- Cs3TlV2O8 (space group P-3m1): r2SCAN + SOC energy separation of the spin-split valence bands 0.00 meV, VB spin-splitting coefficient α 0.00 eV Å, CB spin splitting 0.00 meV, coefficient α of the linear-in-k spin splitting in the conduction band 0.00 eV Å
- KVS3 (space group P21/m): r2SCAN+rVV10 imaginary part of the interband dielectric function at 0.5 eV 6.5, imaginary part of the interband dielectric function at 0.75 eV 6.9, imaginary part of the interband dielectric function at 1 eV 5.9, imaginary part of the interband dielectric function at 1.25 eV 3.0, imaginary part of the interband dielectric function at 1.5 eV 2.5, imaginary part of the interband dielectric function at 2 eV 5.7
- Li2AcAlO4 (space group I-42m, tetragonal): r2SCAN computed lowest direct bandgap 5.02 eV, computed Eg (with SOC) 4.76 eV
- BaFe4O7 (space group P6_3/m, hexagonal), absolute temperature 300 K: r2SCAN+U frequency at which the normalised accumulated lattice thermal conductivity reaches 50% 52 cm^-1, frequency at which the normalised accumulated lattice thermal conductivity reaches 90% 226 cm^-1